Computed values

[PET-MAD-S 1.6 (machine-learned potential)] La4MgAgPb2 (P4/mmm), 1 + 1 superlattice: shear modulus (Hill average) = 9.32 GPa, Young's modulus (Hill average) = 26.24 GPa, Poisson's ratio (Hill average) = 0.408, longitudinal speed of sound in a polycrystal = 2.852 km/s, transverse speed of sound in a polycrystal = 1.126 km/s, elastic Debye temperature = 120.8 K
[DFT-r2SCAN] NaTl5Pb5 (Cm): calculated band gap = 0.00 eV
[DFT-r2SCAN] MoMnCrO6 (P312) (remark: not the ground state): calculated band gap = 0.00 eV
[r2SCAN+rVV10] Ag2SiF7 (C2/c): mean Bader basin volume (Ag) = 16.5 Å³, mean Bader basin volume (Si) = 2.3 Å³, mean Bader basin volume (F) = 12.1 Å³
[r2SCAN+rVV10] SnSe2 (R-3m), at 600 K: median free path (heat carriers) = 15 nm, median speed (heat carriers) = 2.3 km/s, median lifetime (heat carriers) = 4.7 ps
[DFT-r2SCAN] Sr2AcTaN4 (Pmn21): mean electron mass = 0.50 m_e
[r2SCAN+rVV10] Rb2UPu2Se6 (C2/m): net moment = 1.09 μB/atom
[DFT-r2SCAN] SrBO2(OH) (P21/c): distance to the next valence band = 0.00 eV
[DFT-r2SCAN] TiNbSn (Cmcm): electrons per atom (filled shells, Sn 5p) = 3.0, band centre from the Fermi level (filled shells, Sn 5p) = -3.24 eV
[DFT-r2SCAN] Ca2Pt6Si3 (P-62m): states at the Fermi level = 0.33 per eV per atom
[r2SCAN+rVV10 with HSE06 band edges] Fm-3m TaC(100) on Fm-3m LuN(100) (remark: this method failed a lab check: a barrier's change between two metals on one substrate): electron barrier = -0.07 eV, hole barrier = 1.14 eV
[r2SCAN+rVV10 with HSE06 band edges] P63cm GdInO3(10-10) on P21/c As2Se3(010) (remark: 4f levels left out): valence offset (film less substrate) = -0.71 eV, conduction offset (film less substrate) = 0.86 eV
[DFT (LDA)] YAuGa (P63/mmc): volume = 19.6 Å³/atom
[DFT (LDA)] Mg3Pb3Se2Te4 (P3m1): calculated band gap = 0.48 eV
[revPBE] cesium silver antimony chloride double perovskite (Fm-3m): calculated band gap = 1.58 eV
[r2SCAN+rVV10] KCu2InCl6 (R-3): hole mass (in the ab plane) = 5.1 m_e
[DSH] C8H7BrO2 (P-1): calculated smallest direct gap = 5.009 eV
[DFT-r2SCAN] SrLa2PtO6 (P21/c): bulk modulus = 139 GPa
[DFT-r2SCAN] NaYb2TaO6 (Pmn21): field gradient Vzz (Na) = -2.83 ×10²¹ V/m², field gradient's asymmetry (Na) = 0.44, quadrupole coupling size (Na) = 7.11 MHz, highest NQR line (Na) = 3.67 MHz, field gradient Vzz (Ta) = -21.1 ×10²¹ V/m², field gradient's asymmetry (Ta) = 0.23
[DFT-HSE06] C20H36N2O4 (P-1): calculated least direct gap = 4.79 eV, calculated band gap with spin-orbit coupling = 4.79 eV
[DFT-r2SCAN] Pd2ZnIn4 (R-3m): mean Bader charge (Pd) = -0.88 e, mean Bader charge (Zn) = 0.05 e, mean Bader charge (In) = 0.43 e
[HSE06+D3] C8H12S4 (P-1), under 0.5 GPa pressure (remark: doubtful): hole mass (harmonic mean over directions) = 2.074 m_e
[DFT-r2SCAN] ScInN (P42/m): density = 5.39 g/cm³, energy above competing phases = 504 meV/atom, cohesive energy = 4.69 eV/atom, states at Fermi level = 0.29 per eV per atom
[DFT-HSE06] BaSrAu2P2 (P-3m1): calculated band gap = 0.00 eV
[DFT-HSE06] ordered La3As1.5P0.5 (Cm): energy of formation = -1.42 eV/atom
[DFT-r2SCAN] La2Pd3GaAl4 (P-4m2): interband ε2 (3 eV) = 7.1, interband ε2 (5 eV) = 7.1
[DFT-r2SCAN] Ti3WIr2 (Cmmm), (110) face, half a layer of Ti termination above Ir, Ti and W: outer atoms move out from slab middle (Ti) = -0.10 Å
[r2SCAN+rVV10] BSF (P63mc): shear modulus = 32 GPa, Young's modulus = 78 GPa
[DFT-r2SCAN] MgPd2Ag6 (C2/m): absorption of a small sphere in water (400 to 700 nm) = 32 μm²/μm³, absorption of a small sphere in water (700 to 1350 nm) = 2.2 μm²/μm³
[DFT-r2SCAN] Sc3MgIn4 (I4/mmm): interband ε2 (0.5 eV) = 47, interband ε2 (0.75 eV) = 31, interband ε2 (1 eV) = 30, interband ε2 (1.25 eV) = 26, interband ε2 (1.5 eV) = 21, interband ε2 (2 eV) = 20
[DFT-r2SCAN] CaAg (Cmcm): lowest optical phonon at the zone centre (negative if imaginary) = 75.93 cm⁻¹, electron-phonon coupling constant λ = 0.274, electrons' mean free path at 300 K = 14.03 nm
[DFT-r2SCAN] Y2MnCuC (P4/mmm): states at the Fermi level per eV per atom of its element (Y 4d) = 0.52, states at the Fermi level per eV per atom of its element (Mn 3d) = 0.23, states at the Fermi level per eV per atom of its element (Cu 3d) = 0.070, states at the Fermi level per eV per atom of its element (C 2p) = 0.054